Simulation summary

Formula  Space group  Functional  Remark  Result
Pb₃Sn₃Se₂Te₄  No. 12  LDA  -  unit-cell volume 710.8 Å³; number of atoms in the cell 24
Na₂Al₂SnAs₄  No. 113  r2SCAN+rVV10  -  unit-cell volume (18 atoms) 426.1 Å³
RuCo₅  No. 38  SevenNet-l3i5 (machine-learned potential)  -  unit-cell volume (12 atoms) 137.8 Å³
CaRhAs  No. 198  PET-OMAD-S (machine-learned potential)  -  unit-cell volume 253.1 Å³; number of formula units Z 4
Fr₂LiGa₃F₁₂  No. 166  r2SCAN  -  unit-cell volume (hexagonal axes) 810.0 Å³; number of atoms in the cell 54
PtAgBi₂  No. 164  mBEEF  -  unit-cell volume (4 atoms) 96.15 Å³; volume per atom 24.04 Å³
SiGe  No. 51  PBEsol  -  unit-cell volume (4 atoms) 85.78 Å³; volume per atom 21.45 Å³
Ni₄Ag  No. 71  SevenNet-l3i5 (machine-learned potential)  doubtful: it relaxed to a cell whose proportions differ from the given one's by over 8%  unit-cell volume 124.6 Å³; number of atoms in the cell 10
YLuCl₆  No. 5  PBE+D3(BJ)  -  unit-cell volume 471.9 Å³; number of formula units Z 2
In4Al2B2Sb3As5  Amm2  r2SCAN  -  unit-cell volume (32 atoms) 801.8 Å³
VP  No. 109  r2SCAN  -  unit-cell volume (8 atoms) 105.5 Å³
HfTiN₂  No. 166  r2SCAN  -  unit-cell volume (hexagonal axes) 127.2 Å³; number of atoms in the cell 12; volume per atom 10.60 Å³
Ag₂I₄BrCl  No. 6  BEEF-vdW  -  unit-cell volume 319.3 Å³; number of formula units Z 1
BeAg₂GeSe₄  No. 40  MACE-MPA-0 (machine-learned potential)  -  unit-cell volume 772.8 Å³; number of atoms in the cell 32; volume per atom 24.15 Å³
Nb₂CN  No. 166  r2SCAN  -  unit-cell volume (hexagonal axes) 132.9 Å³; number of atoms in the cell 12
Pb₄SeS₃  No. 65  r2SCAN+rVV10  -  unit-cell volume 430.4 Å³; number of atoms in the cell 16